According to r2SCAN+D3(BJ), CdGeN<sub>2</sub> in R3m, no. 160 has a unit-cell volume (hexagonal axes) of 161.4 Å³, a number of formula units Z of 3 and a volume per atom of 13.45 Å³.
According to DFT (r2SCAN), BaPdSi<sub>3</sub> in I-4m2, no. 119 has a unit cell volume (10 atoms) of 198.4 Å³.